DFT results

crystal; space group; method; result
Sn₃Ge₃Si₄; Imm2; GFN1-xTB (tight binding); "cell volume 507.4 Å³; number of formula units Z 2"
rock-salt LaN; Fm-3m; optB88-vdW; cell volume (Z = 4) 148.9 Å³